Pa$_2$N$_3$Cl (C2/m)
functional: r²SCAN+rVV10
average QTAIM charge of Pa: 2.61 e
average QTAIM charge of N: -1.50 e
average QTAIM charge of Cl: -0.72 e

Cr$_3$Hf$_2$Si (R$\bar{3}$m)
functional: DFT-r2SCAN
average QTAIM charge of Hf: 1.20 e
average QTAIM charge of Cr: -0.35 e
average QTAIM charge of Si: -1.35 e

MgAc$_2$GeO$_6$ (P4/mmm)
functional: DFT-r2SCAN
average QTAIM charge of Mg: 1.75 e
average QTAIM charge of Ac: 2.28 e
average QTAIM charge of Ge: 2.51 e
average QTAIM charge of O: -1.47 e

AlPtMgLi (F$\bar{4}$3m)
functional: DFT-r2SCAN
average QTAIM charge of Li: 0.84 e
average QTAIM charge of Mg: 1.57 e
average QTAIM charge of Pt: -3.72 e
average QTAIM charge of Al: 1.32 e

Mo$_3$Rb$_2$CsF$_{12}$ (R$\bar{3}$m)
functional: r²SCAN+U
average QTAIM charge of Cs: 0.92 e
average QTAIM charge of Rb: 0.94 e
average QTAIM charge of Mo: 2.18 e
average QTAIM charge of F: -0.78 e

IrFeSr$_4$O$_8$ (Cmmm)
functional: r²SCAN+U
average QTAIM charge of Sr: 1.60 e
average QTAIM charge of Fe: 1.90 e
average QTAIM charge of Ir: 1.98 e
average QTAIM charge of O: -1.29 e

ZnPt$_6$Ni$_8$ (P$\bar{1}$)
functional: DFT-r2SCAN
average QTAIM charge of Ni: 0.30 e
average QTAIM charge of Pt: -0.50 e
average QTAIM charge of Zn: 0.61 e

Ni$_3$Sc$_2$B$_6$ (Cmmm)
functional: DFT-r2SCAN
average QTAIM charge of Sc: 1.73 e
average QTAIM charge of Ni: -0.16 e
average QTAIM charge of B: -0.50 e

Hf$_5$ScN$_5$ (C2/m)
functional: DFT-r2SCAN
average QTAIM charge of Sc: 1.77 e
average QTAIM charge of Hf: 1.63 e
average QTAIM charge of N: -1.99 e

Sn$_6$Fe$_6$Mg (P6/mmm)
functional: DFT-r2SCAN
average QTAIM charge of Mg: 1.61 e
average QTAIM charge of Fe: 0.01 e
average QTAIM charge of Sn: -0.28 e

Co$_6$CaGe$_6$ (Immm)
functional: DFT-r2SCAN
average QTAIM charge of Ca: 1.29 e
average QTAIM charge of Co: -0.09 e
average QTAIM charge of Ge: -0.13 e

ZnMgBiO$_4$ (Imma)
functional: DFT-r2SCAN
average QTAIM charge of Bi: 2.14 e
average QTAIM charge of Mg: 1.75 e
average QTAIM charge of Zn: 1.32 e
average QTAIM charge of O: -1.30 e